{"compound": "C₁₃H₁₄BrNO", "space_group": "P2₁", "method": "r²SCAN+rVV10", "energy above hull [meV/atom]": 210, "cohesive energy [eV/atom]": 4.84, "density [g/cm³]": 1.60}
{"compound": "C9H18B10", "space_group": "P-1", "method": "r²SCAN+rVV10", "energy above hull [meV/atom]": 133, "cohesive energy [eV/atom]": 4.78, "density [g/cm³]": 1.19}
{"compound": "LiCeIn₂Br₆ (lithium cerium indium bromide)", "space_group": "P2₁/c", "method": "r²SCAN+U", "energy above hull [meV/atom]": 35, "density [g/cm³]": 4.35}
{"compound": "B₂CuO₆Sr₂", "space_group": "C2/m", "method": "DFT (r2SCAN)", "energy above hull [meV/atom]": 7, "cohesive energy [eV/atom]": 5.97, "density [g/cm³]": 4.52}
{"compound": "Ra2MgUO6", "space_group": "Fm-3m", "method": "DFT (r2SCAN)", "energy above hull [meV/atom]": 0.0, "cohesive energy [eV/atom]": 5.96, "density [g/cm³]": 8.75, "formation energy with spin-orbit coupling [eV/atom]": -3.266}
{"compound": "C15H8FNO2", "space_group": "P-1", "method": "r²SCAN+rVV10", "energy above hull [meV/atom]": 247, "cohesive energy [eV/atom]": 5.60, "density [g/cm³]": 1.61}
{"compound": "RuAs₄ (ruthenium arsenide)", "space_group": "P2₁/c", "method": "DFT (r2SCAN)", "energy above hull [meV/atom]": 61, "cohesive energy [eV/atom]": 3.76, "density [g/cm³]": 7.05}
{"compound": "F₈H₂RuTl", "space_group": "C2/m", "method": "r²SCAN+rVV10", "energy above hull [meV/atom]": 41, "cohesive energy [eV/atom]": 3.65, "density [g/cm³]": 4.54, "formation energy with spin-orbit coupling [eV/atom]": -1.899}
{"compound": "Ba₅Bi₂Si", "space_group": "Pnma", "method": "r²SCAN+rVV10", "energy above hull [meV/atom]": 0.0, "cohesive energy [eV/atom]": 3.58, "density [g/cm³]": 5.63, "formation energy with spin-orbit coupling [eV/atom]": -0.941}
{"compound": "Y2Te5O13", "space_group": "P-1", "method": "r²SCAN+rVV10", "energy above hull [meV/atom]": 5, "cohesive energy [eV/atom]": 4.83, "density [g/cm³]": 5.64, "formation energy with spin-orbit coupling [eV/atom]": -1.900}
{"compound": "ordered AlSb₀.₁₂₅As₀.₈₇₅", "space_group": "F4̄3m", "method": "DFT (r2SCAN)", "energy above hull [meV/atom]": 20, "cohesive energy [eV/atom]": 3.77, "density [g/cm³]": 3.78, "formation energy with spin-orbit coupling [eV/atom]": -0.561}
{"compound": "Tl2BiInCl6", "space_group": "R3", "method": "r²SCAN+rVV10", "energy above hull [meV/atom]": 100, "cohesive energy [eV/atom]": 2.95, "density [g/cm³]": 5.14, "formation energy with spin-orbit coupling [eV/atom]": -1.088}
{"compound": "ordered SrSe₀.₇₅S₀.₂₅", "space_group": "P2/c", "method": "r²SCAN+rVV10", "energy above hull [meV/atom]": 5, "cohesive energy [eV/atom]": 4.78, "density [g/cm³]": 4.35}
{"compound": "Cu(NH3)5F2·NH3", "space_group": "P21", "method": "r²SCAN+rVV10", "energy above hull [meV/atom]": 15, "cohesive energy [eV/atom]": 3.44, "density [g/cm³]": 1.71}
{"compound": "Rb₂PbO₃ (rubidium lead oxide)", "space_group": "Cmc2₁", "method": "DFT (r2SCAN)", "energy above hull [meV/atom]": 0.0, "cohesive energy [eV/atom]": 3.49, "density [g/cm³]": 5.78, "formation energy with spin-orbit coupling [eV/atom]": -1.314, "lab value": "Rb2PbO3 (Pnma): density = 5.84 g/cm³ (single crystal, X-ray density, X-ray diffraction)"}
{"compound": "PmGdV₂O₈ (promethium gadolinium vanadium oxide)", "space_group": "I4̄m2", "method": "DFT (r2SCAN)", "remark": "4f levels left out", "energy above hull [meV/atom]": 1, "density [g/cm³]": 5.26, "net moment without the 4f moments of Pm [μB per formula unit]": 7}